DFT results

Calculations on a neutral vacancy on the vanadium sublattice (v_{V}) in V6CS2 (C2/m) (Wyckoff position 4i (0.35, 0, 0.57), V-rich limit) with r2SCAN yield a defect formation enthalpy ΔHf of 1.65 eV.
With r2SCAN, we obtain for a neutral vacancy on the lutetium sublattice (VLu) in WLu2O6 (P2/c) (4g (0.3, 0.32, 0.92), lutetium-rich growth) a defect formation enthalpy ΔHf of 13.12 eV.
Calculations on a neutral vacancy on the oxygen sublattice (VO) in Ti4C3O (Cmmm) (O-rich) with r2SCAN yield a defect formation enthalpy ΔHf of 5.17 eV.
Calculations on a neutral vacancy on the boron sublattice (VB) in Y2B3C2 (Cmmm) (4j, frac. coords. 0 0.28 0.5, μ_B at the B-rich limit) with r2SCAN yield a defect formation enthalpy ΔHf of 2.46 eV.
Calculations on a neutral iridium-on-magnesium antisite defect (IrMg) in Ir2FeMg (Fm-3m) (32-atom supercell, referenced to the pure elements) with PBEsol yield a defect formation enthalpy ΔHf of 1.55 eV.
With r2SCAN, we obtain for a neutral vacancy on the nitrogen sublattice (VN) in HfCaN2 (P63/mmc) (N-rich) a defect formation enthalpy ΔHf of 3.54 eV.
Calculations on a neutral vacancy on the antimony sublattice (VSb) in BiLi2SbSe4 (R-3m) (Sb-rich) with r2SCAN+rVV10 yield a defect formation enthalpy ΔHf of 1.67 eV.
With PET-OMAD-S (machine-learned potential), we obtain for neutral hydrogen in an interstitial position (H_{i}) in ordered AlAs0.5Sb0.5 (R-3m) (28-atom supercell, referenced to the pure elements) a defect formation enthalpy ΔHf of 0.60 eV.
Calculations on a neutral bromine-on-antimony antisite defect (BrSb) in La5Sb3Br (P63/mcm) (36-atom supercell, referenced to the pure elements) with BEEF-vdW (remark: doubtful: it includes the strain energy of another functional's geometry) yield a defect formation enthalpy ΔHf of 0.33 eV.
With optPBE-vdW, we obtain for a neutral vacancy on the germanium sublattice (VGe) in ZnPdLaGe2 (I-4m2) (25-atom supercell, referenced to the pure elements) (remark: doubtful: it includes the strain energy of another functional's geometry) a defect formation enthalpy ΔHf of 1.14 eV.
Calculations on a neutral vacancy on the tellurium sublattice (VTe) in TlHg5K9Te5 (I-4) (Te-rich) with r2SCAN+rVV10 yield a defect formation enthalpy ΔHf of 3.37 eV.
With r2SCAN, we obtain for a neutral Pt vacancy in NiPt3 (P4/mmm) (site 1b at 0 0 0.5, Pt-rich) a defect formation enthalpy ΔHf of 1.10 eV.
Calculations on a neutral C interstitial in SnGe14C (P3m1) (48-atom cell, from the pure elements) with PBEsol yield a defect formation enthalpy ΔHf of 0.08 eV.
Calculations on a neutral Zn vacancy (site 3 of 4) in Ta3MoZn8 (P3m1) (36-atom cell, from the pure elements) with r2SCAN+SOC (remark: doubtful: it includes the strain energy of another functional's geometry) yield a defect formation enthalpy ΔHf of 2.03 eV.
Calculations on a neutral tantalum-on-titanium antisite defect (TaTi) in RuMoTaTi (F-43m) (32-atom supercell, referenced to the pure elements) with MACE-MPA-0 (machine-learned potential) yield a defect formation enthalpy ΔHf of 0.06 eV.
With r2SCAN, we obtain for a neutral vacancy on the sulfur sublattice (VS) in UCoS3 (Pnma) (Wyckoff 8d, x = 0.17, y = 0.55, z = 0.67, sulfur-rich growth) a defect formation enthalpy ΔHf of 2.05 eV.
Calculations on a neutral vacancy on the cadmium sublattice (VCd) (site 2 of 8) in ordered CdS0.5Se0.5 (R3m) (48-atom supercell, referenced to the pure elements) with r2SCAN yield a defect formation enthalpy ΔHf of 4.29 eV.
Calculations on a neutral vacancy on the oxygen sublattice (VO) in MgAs2O6 (P-31m) (27-atom supercell, referenced to the pure elements) with r2SCAN yield a defect formation enthalpy ΔHf of 4.20 eV.
With r2SCAN+rVV10, we obtain for a neutral vacancy on the cobalt sublattice (VCo) (next to 4 Co, 4 Ru and 4 W) in Co3Ru3WTi (P4mm) (32-atom supercell, referenced to the pure elements) a defect formation enthalpy ΔHf of 2.20 eV.
Calculations on a neutral vacancy on the hafnium sublattice (VHf) (site 2 of 2) in ordered Hf0.6Zr0.4C (I4/mmm) (50-atom supercell, referenced to the pure elements) with r2SCAN+rVV10 (remark: doubtful: it includes the strain energy of another functional's geometry) yield a defect formation enthalpy ΔHf of 9.88 eV.
With r2SCAN, we obtain for a neutral Ni vacancy in Ni21Ge2B6 (Fm-3m) (site 4a at 0 0 0, Ni-rich) a defect formation enthalpy ΔHf of 0.74 eV.
Calculations on a neutral vacancy on the germanium sublattice (VGe) in Sc2GeSe (R-3m) (28-atom supercell, referenced to the pure elements) with r2SCAN yield a defect formation enthalpy ΔHf of 2.19 eV.
With PBEsol, we obtain for a neutral W vacancy (site 1 of 5) in W5Mo3 (Pmm2) (32-atom cell, W-rich) a defect formation enthalpy ΔHf of 3.47 eV.
With HSE06, we obtain for a neutral vacancy on the oxygen sublattice (VO) in TiGe2O6 (C2) (O-rich) a defect formation enthalpy ΔHf of 3.24 eV.